Computed values

[r2SCAN+rVV10] orthorhombic WP2: total spin moment per formula unit = 0.00 μB
[DFT-r2SCAN] MnCu6Ga in P-6m2: net moment = 0.00 μB/formula unit
[DFT-r2SCAN] Al2Ca3GeAs in Imm2, orthorhombic: total spin moment = 0.00 μB/formula unit
[r2SCAN+rVV10] NaCs2P in P6_3/mmc, hexagonal: total spin moment = 0.00 μB/formula unit
[DFT-r2SCAN] InAuTi in R3m, rhombohedral: magnetic moment = 0.00 μB/formula unit
[DFT-PBEsol] InSbO4 in P4/m, tetragonal: net magnetic moment = 0.00 μB/formula unit
[r2SCAN+D4] GaO2H in R3m, rhombohedral: magnetic moment = 0.00 μB per formula unit
[r2SCAN+rVV10] β-HfNBr: M_tot = 0.00 μB per formula unit
[r2SCAN+U] Li2VO3 in Fddd: total spin moment = 0.00 μB/formula unit
[r2SCAN+rVV10] MoV2Se6 in P6_3/mmc, hexagonal (remark: the magnetic order is undecided): total spin moment = 2.15 μB per formula unit
[DFT-PBE] Cs2PbMgF6 in Fm-3m: total magnetic moment = 0.00 μB/formula unit
[DFT-PBEsol] Ba2NiWO6 in Fm-3m (remark: other calculations of this phase find no net moment): M_tot = 2.0 μB per formula unit
[DFT-r2SCAN] TiMnH in Pmma: total spin moment per formula unit = 1.3 μB
[r2SCAN+rVV10] SnAuAc in F-43m, cubic: total magnetic moment = 0.00 μB per formula unit
[r2SCAN+rVV10] rhombohedral perovskite CsGeBr3: net magnetic moment = 0.00 μB/formula unit
[DFT-HSE06] TiCaSrO4 in Pbcm, orthorhombic: total spin moment = 0.00 μB/formula unit
[DFT-r2SCAN] Zn2Al2O5 in C2/m: M_tot = 0.00 μB per formula unit
[HSEsol] Ag2ZrSiO5 in Pnma: net moment per formula unit = 0.00 μB
[r2SCAN+rVV10] CeTlCs2Se4 in P2/m, monoclinic: M_tot = 0.00 μB per formula unit
[DFT-PBEsol] Fe3RhCo2 in P4/mmm: net moment per formula unit = 12.98 μB
[DFT-r2SCAN] LaSbO in P2_1/m, monoclinic: net moment per formula unit = 0.00 μB
[r2SCAN+rVV10] PrRuRh2B2 in P6222 (remark: 4f moments left out): total spin moment = 0.00 μB/formula unit
[r2SCAN+rVV10] Sn2Mg2AsP3 in C2, monoclinic: magnetic moment = 0.00 μB/formula unit
[DFT-r2SCAN] GaZr7 in C2/c, monoclinic: net moment per formula unit = 0.00 μB